formula	symmetry	method	result
B$_2$CaO$_4$	No. 5	r2SCAN, of the electrons alone	birefringence 0.147; refractive index 1.661
Al$_3$MgRh$_4$	No. 123	r2SCAN	density 7.92 g/cm³; energy above competing phases 12 meV/atom; cohesive energy 5.33 eV/atom; states at Fermi level 0.17 per eV per atom